First-principles data

PPd₆ (P2₁/c) by r²SCAN -> L* value 80, CIE a* 2, b* 3, C*_ab 3
La₃PdZn (C2/m) by r²SCAN -> L* value 84, CIE a* -3, b* 5, C*_ab 6
AgIn₂Mg (R3̄m) by r²SCAN -> L* value 92, CIE a* 2, b* -1, C*_ab 2
CaNiAs (P-6m2) by r²SCAN -> L* value 71, CIE a* 8, b* 1, C*_ab 8
InLaPtRh (P3̄m1) by r²SCAN -> L* value 77, CIE a* 0.00, b* 0.00, C*_ab 0.00
YAgAl2 (R-3m) by r²SCAN -> L* value 78, CIE a* -1, b* -3, C*_ab 3
B₄YZr (P6/mmm) by r²SCAN -> L* value 71, CIE a* -4, b* -2, C*_ab 5
Mg3WN3 (Cmcm) by r²SCAN -> L* value 65, CIE a* 0.00, b* -2, C*_ab 2
Al₇CuLa₂ (P4mm) by r²SCAN -> L* value 82, CIE a* 1, b* 1, C*_ab 1
IrPt₆Rh (P4/mmm) by r²SCAN -> L* value 90, CIE a* 0.00, b* 2, C*_ab 2
Ag2Au4Al (Cmmm) by r²SCAN -> L* value 92, CIE a* -3, b* 7, C*_ab 8
In₄Mg₃Pt₄ (Immm) by r²SCAN -> L* value 85, CIE a* 3, b* 3, C*_ab 4